First-principles data

Formula  Symmetry  Case  Theory  ΔE_f [eV/atom]
NaAlF4  No. 5  -  DFT (PBEsol)  -3.31
ErAsSe  Pnma  -  r2SCAN meta-GGA  -1.64
LiGaTaP3  No. 40  -  r2SCAN meta-GGA  -0.35
Ba5Mg30P7  No. 123  -  DFT (PBEsol)  -0.36
Cs3Zr2Cl9  No. 12  spin polarization neglected  r2SCAN+rVV10  -2.31
Ni2Al5  No. 194  -  r2SCAN meta-GGA  -0.44
LaB2C2  No. 127  -  r2SCAN+rVV10  -0.54
ZrAsTe  Immm  -  vdW-DF3-opt2  -0.93